Simulation summary

Compound & Space group & Method & Result \\
\hline
Y$_{6}$SnSb$_{2}$Te$_{3}$ & C2/m, No. 12 & r2SCAN+rVV10 & N(E$_{F}$) including spin-orbit coupling 0.32 per eV per atom \\
NbWMo & I4mm, No. 107 & r²SCAN & N(E$_{F}$) including spin-orbit coupling 0.37 per eV per atom \\
Ti5Ir4Zn & P4/mmm & r²SCAN & N(E$_{F}$) including spin-orbit coupling 0.98 per eV per atom; cohesive energy with SOC 5.77 eV per atom \\
BaSc$_{2}$Bi$_{2}$S & P4/mmm, No. 123 & r2SCAN+rVV10 & N(E$_{F}$) including spin-orbit coupling 0.40 per eV per atom \\
PuMoB$_{4}$ & Pbam, No. 55 & r²SCAN & N(E$_{F}$) including spin-orbit coupling 0.47 per eV per atom \\
Sc$_{4}$Ir$_{5}$Al & P4/mmm, No. 123 & r²SCAN & N(E$_{F}$) including spin-orbit coupling 0.16 per eV per atom; cohesive energy with SOC 6.23 eV per atom \\
Mg$_{3}$Pt$_{2}$Ga & Fd$\bar{3}$m, No. 227 & r²SCAN & N(E$_{F}$) including spin-orbit coupling 0.33 per eV per atom \\
Y$_{3}$Te$_{2}$ & R$\bar{3}$m, No. 166 & r2SCAN+rVV10 & N(E$_{F}$) including spin-orbit coupling 0.58 per eV per atom \\
Pt4AgZn8 & Pmm2 & r²SCAN & N(E$_{F}$) including spin-orbit coupling 0.24 per eV per atom \\
ScPt2Si2 & C2/m & r²SCAN & N(E$_{F}$) including spin-orbit coupling 0.30 per eV per atom; cohesive energy with SOC 5.70 eV per atom \\
CoRh$_{3}$Sb$_{4}$ & Pm, No. 6 & r²SCAN & N(E$_{F}$) including spin-orbit coupling 0.39 per eV per atom \\
Yb$_{2}$Zn$_{17}$ & R$\bar{3}$m, No. 166 & r²SCAN & N(E$_{F}$) including spin-orbit coupling 0.63 per eV per atom \\
CuAu$_{4}$Zn$_{7}$ & P$\bar{1}$, No. 2 & r²SCAN & N(E$_{F}$) including spin-orbit coupling 0.22 per eV per atom \\
Mg$_{4}$Pd$_{5}$Au & P4/mmm, No. 123 & r²SCAN & N(E$_{F}$) including spin-orbit coupling 0.29 per eV per atom \\
Ho2Au & Pnma & r²SCAN & N(E$_{F}$) including spin-orbit coupling 0.77 per eV per atom \\
Sc2Pt2CuZn & Ibam & r²SCAN & N(E$_{F}$) including spin-orbit coupling 0.54 per eV per atom; cohesive energy with SOC 4.82 eV per atom \\
Ce$_{2}$Al$_{2}$Sn & Cmcm, No. 63 & r²SCAN & N(E$_{F}$) including spin-orbit coupling 0.72 per eV per atom \\
CrIrSe$_{4}$ & P2$_{1}$/c, No. 14 & r²SCAN & N(E$_{F}$) including spin-orbit coupling 0.38 per eV per atom \\
La$_{3}$ScSn$_{2}$ & Immm, No. 71 & r²SCAN & N(E$_{F}$) including spin-orbit coupling 0.72 per eV per atom \\
Mg$_{2}$Pt$_{5}$Ga & Pbam, No. 55 & r²SCAN & N(E$_{F}$) including spin-orbit coupling 0.39 per eV per atom \\
La$_{2}$SnSe & I4$_{1}$/amd, No. 141 & r2SCAN+rVV10 & N(E$_{F}$) including spin-orbit coupling 0.22 per eV per atom \\
YIr$_{2}$GaB & Cmcm, No. 63 & r²SCAN & N(E$_{F}$) including spin-orbit coupling 0.38 per eV per atom \\
Hf2NbAl & P4/mmm & r²SCAN & N(E$_{F}$) including spin-orbit coupling 0.88 per eV per atom; cohesive energy with SOC 5.71 eV per atom \\
K$_{4}$PaPu$_{3}$Te$_{8}$ & R$\bar{3}$m, No. 166 & r2SCAN+rVV10 & N(E$_{F}$) including spin-orbit coupling 0.66 per eV per atom \\